Task: estimate the MACE-MPA-0 (machine-learned potential) result for As2Co2Zr (I4/mmm) (cell parameters taken from ZrCo2P2).
Answer: lowest optical phonon at the zone centre (negative if imaginary) 132.4 cm⁻¹

Task: estimate the DFT (PBEsol) result for NiP3Si2 (Imm2) ([100] axis strained uniaxially by +1%).
Answer: lowest optical phonon at the zone centre (negative if imaginary) 130.3 cm⁻¹

Q: What does DFT (PBEsol) give for BeOsSi (I4mm)?
A: The lowest optical phonon at the zone centre (negative if imaginary) is 284.9 cm⁻¹.

Task: estimate the DFT (PBEsol) result for KBiSe2 (R3m) (at 6 GPa).
Answer: lowest optical phonon at the zone centre (negative if imaginary) 87.28 cm⁻¹, mean electronic relative permittivity 9.493 and long-wavelength refractive index (mean over directions) 3.081

Task: estimate the DFT (PBEsol) result for CoIn2 (P4/mmm).
Answer: lowest optical phonon at the zone centre (negative if imaginary) 81.77 cm⁻¹

Q: What does SevenNet-0 (machine-learned potential) give for ordered InGa0.5Al0.5Sb0.5As2.5 (Cm) ([001] axis strained uniaxially by +4.5%)?
A: The lowest optical phonon at the zone centre (negative if imaginary) is 32.65 cm⁻¹.

Q: What does MACE-MPA-0 (machine-learned potential) give for ordered Mg0.75Zn0.25Se (P-43m)?
A: The lowest optical phonon at the zone centre (negative if imaginary) is 71.78 cm⁻¹.

Task: estimate the SevenNet-0 (machine-learned potential) result for In2Ga2AsSb3 (Pmm2) (+2% biaxial strain in the (100) plane).
Answer: lowest optical phonon at the zone centre (negative if imaginary) 39.33 cm⁻¹